Q: What does DFT-r2SCAN give for SrNiGa3 (space group Cmcm)?
A: The ħω_p is 3.98 eV, the Fermi velocity vF (rms) is 6.10 ×10⁵ m/s, the ρ0 × λ is 20.1 ×10⁻¹⁶ Ω m², the ωp,min is 3.75 eV, the ħω_p (max) is 4.23 eV and the product of resistivity and electron mean free path along the most favourable axis is 18.5 ×10⁻¹⁶ Ω m².

Q: What does r2SCAN+rVV10 give for CuAsS2 (space group Pnma)?
A: The calculated band gap is 0.5 eV.

Q: What does DFT-HSE06 give for Ca substituting for La in LaPd5P (space group P4/mmm) (1 in 4)?
A: The substitution energy is 0.4 eV.

Task: estimate the r2SCAN + spin-orbit coupling result for LaYNi10 (space group Pmmm).
Answer: spin magnetization μ₀M 0.26 T